Simulation summary

## As₃N₅ (space group #44), biaxial ε_∥ = -1.2%, (100) plane
DFT-r2SCAN results
theoretical minimum direct band gap: 2.047 eV

## CaMg2 (space group Fd-3m)
DFT-r2SCAN results
ρ_calc: 1.73 g/cm^3
energy above the convex hull of competing phases: -50 meV/atom
cohesive energy of the solid: 1.96 eV/atom
total DOS at the Fermi energy: 0.60 per eV per atom

## VTa₃O₈ (space group #10), biaxial ε_∥ = -1%, (001) plane
DFT-PBE results
maximum distance from Ta to its first-shell neighbors: 2.132 Å
out-of-plane strain normal to (001): 1.197 %

## UK₂O₄ (space group #139)
an optimally tuned hybrid (PBE-based) results
tuned short-range Fock exchange fraction α: 21.0 %
mean-square spread of the Wannier orbital chosen for optimal tuning: 1.22 Å²

## rock-salt AgCl, +1.5% axial strain in the [110] direction
DFT (LDA) results
total energy per atom referenced to zero strain: 0.169 meV/atom
uniaxial tensile stress (negative in compression): 0.190 GPa

## Os₂WB (space group #62)
DFT-r2SCAN results
net magnetic moment μ: 0.00 μB/atom

## RuNbN (space group P4/nmm)
DFT (LDA) results
density of states within about 0.2 eV of the Fermi energy: 0.727 states/eV per atom

## ordered InSe₀.₅S₀.₅ (space group #8), nanosheet, 1-layer-thick film
MACE-MPA-0+D3(BJ) (machine-learned potential) results
energy of cleavage: 0.29 J/m^2

## AcLiSb₂Se (space group #139)
r2SCAN+rVV10 results
ρ_calc: 6.94 g/cm^3
energy above the convex hull of competing phases: 36 meV/atom
cohesive energy of the solid: 3.99 eV/atom
total DOS at the Fermi energy: 0.31 per eV per atom

## Ga₂La₂Te (space group #194)
PBEsol with the coupling to phonons results
Sommerfeld coefficient: 3.32 mJ/(mol K²)

## VBr3 (space group C2/c)
DFT-HSE06 results
enthalpy of formation: -1.32 eV/atom
expt.: VBr3 (R-3): formation enthalpy -433.5 kJ/mol, or -1.123 eV/atom (298 K)

## PdNaAs (space group #63)
DFT-r2SCAN results
atomic volume: 19.4 A^3/atom